CrCS [Pmn2$_1$] by PBEsol → unit cell volume 64.41 Å³, number of atoms in the cell 6
NbMoIr$_2$Al$_4$ [P$\bar{4}$m2] by PET-OMat-S (machine-learned potential) → unit-cell volume (8 atoms) 122.2 Å³
Al$_2$Ru [Pmmm] by HSE06 → unit cell volume (6 atoms) 82.64 Å³
Sr$_2$NiGa$_5$Si [Pmma] by r2SCAN → unit cell volume (72 atoms) 1503 Å³
Cs$_2$LiAs$_7$ [P2$_1$] by r²SCAN+rVV10 → cell volume V (20 atoms) 627.2 Å³, volume per atom 31.36 Å³
Hg$_2$Zn$_3$S$_4$Se [R3m] by Stillinger-Weber (force field) → unit-cell volume (hexagonal axes) 670.2 Å³, number of formula units Z 3, volume per atom 22.34 Å³
rock-salt burnt lime by rev-vdW-DF2 → unit cell volume 110.1 Å³, number of formula units Z 4
BaRh2GeP [Fmm2] by SOGGA → volume of the unit cell (20 atoms) 396.5 Å³, volume per atom 19.83 Å³
Nb$_3$CP$_2$ [P$\bar{3}$m1] by MACE-MPA-0 (machine-learned potential) → unit cell volume 87.70 Å³, number of formula units Z 1
Cd$_4$(BH$_4$)Br$_7$ [P3m1] by r²SCAN+rVV10 → unit-cell volume (16 atoms) 347.5 Å³, volume per atom 21.72 Å³
phosphorus(III) iodide (PI$_3$) [P6$_3$] by r²SCAN+D4 → cell volume (8 atoms) 328.1 Å³, volume per atom 41.01 Å³
AgAuTe$_2$ [P3m1] by OFR2 → conventional cell volume 117.5 Å³, number of formula units Z 1